Calculated properties

With PBEsol, we obtain for tetragonal Pb$_{2}$FeO$_{2}$F$_{2}$ (space group I4/mmm, No. 139) (remark: another spin order may be lower) a magnetic moment of 3.15 μB/formula unit.
Calculations on Co2Ag (space group I4/mmm) with OFR2 (remark: another spin order may be lower) yield a net moment per formula unit of 3.29 μB.
With r2SCAN, we obtain for NaBaOs4P4 (space group Cmmm) a net magnetic moment per formula unit of 0.00 μB.
With r2SCAN, we obtain for orthorhombic ThRu$_{2}$P$_{2}$ (space group Pnma, No. 62) a magnetic moment of 0.00 μB per formula unit.